First-principles data

DFT (r2SCAN) predicts that Ga3AgCa (Cmcm, #63) has a colour CIELAB (L*) of 81, a colour CIELAB (a*) of -1, a colour CIELAB (b*) of 3 and a colour CIELAB (C*) of 3.